First-principles data

[r2SCAN+U] monoclinic F5NiSr in No. 14: magnetic moment = 0.00 Bohr magnetons per atom
[DFT (r2SCAN)] LiGd4H3Br8 in Pm: magnetic moment = 0.00 Bohr magnetons per atom
[r2SCAN+U] CoSnO3 in R3c: magnetic moment = 0.00 Bohr magnetons per atom
[DFT (PBEsol)] Co in Fm-3m: magnetic moment = 1.62 Bohr magnetons per atom [observed: saturation moment per atom 1.7 μB (fcc, approximate value)]
[r2SCAN+rVV10] MgSn24S53 in Cm: magnetic moment = 0.00 Bohr magnetons per atom
[r2SCAN+rVV10] AgAuRu2Se5 in Pc: magnetic moment = 0.00 Bohr magnetons per atom
[DFT (PBEsol)] rhombohedral GaMnRu2 in No. 166, +1.5% equibiaxial strain in (10-10): magnetic moment = 0.00 Bohr magnetons per atom
[DFT (r2SCAN)] TaFe in Pm-3m, spins tetrahedral: magnetic moment = 0.00 Bohr magnetons per atom
[DFT (r2SCAN)] tetragonal H4MnTi in No. 123: magnetic moment = 0.00 Bohr magnetons per atom
[DFT (LDA)] FeNi2Se4 in C2/m, spins 120° spiral: magnetic moment = 0.00 Bohr magnetons per atom
[r2SCAN+rVV10] monoclinic Br8In2RbU in No. 10: magnetic moment = 0.00 Bohr magnetons per atom
[DFT (r2SCAN)] Mg4CoCu3 in P4/mmm: magnetic moment = 0.15 Bohr magnetons per atom
[DFT (r2SCAN)] cubic FeRu2Ta in No. 225: magnetic moment = 1.19 Bohr magnetons per atom
[LDA+SOC] rhombohedral Co3Ni in No. 166, +3% equibiaxial strain in (0001): magnetic moment = 1.36 Bohr magnetons per atom
[DFT (PBEsol)] cubic MgNi7 in No. 225, -1% equibiaxial strain in (001) (remark: doubtful): magnetic moment = 0.37 Bohr magnetons per atom
[r2SCAN+U] triclinic Ag4F7Ni in No. 2: magnetic moment = 0.00 Bohr magnetons per atom
[rVV10] monoclinic BrCrSe in No. 12, 120° spiral spin structure: magnetic moment = 0.00 Bohr magnetons per atom
[r2SCAN+rVV10] cubic Ca2Rh in No. 225: magnetic moment = 0.00 Bohr magnetons per atom
[DFT (r2SCAN)] monoclinic NaO4RbRu in No. 11: magnetic moment = 0.00 Bohr magnetons per atom
[DFT (r2SCAN)] GaZrO4 in P1: magnetic moment = 0.03 Bohr magnetons per atom
[DFT (r2SCAN)] rhombohedral Cs2F12PuZn3 in No. 166: magnetic moment = 0.22 Bohr magnetons per atom
[DFT (PBEsol)] ScPtH in P4/mmm: magnetic moment = 0.00 Bohr magnetons per atom
[DFT (r2SCAN)] monoclinic BaCu2F7 in No. 15: magnetic moment = 0.00 Bohr magnetons per atom
[DFT (r2SCAN)] cubic FeRh2Sc in No. 225: magnetic moment = 1.15 Bohr magnetons per atom